PBEsol+DMFT predicts that Al3Fe2Mn (Cmmm) (at 4 GPa) has a theoretical energy gap of 0.00 eV. HSE06+D3(BJ) predicts that Pd3TeSSe4 (P3m1) has a theoretical energy gap of 0.00 eV. GAM predicts that In8CoLa2 (P4/mmm) has a theoretical energy gap of 0.00 eV. PBE0 predicts that CsRb3Pt2Sb4 (Amm2) has a theoretical energy gap of 1.90 eV.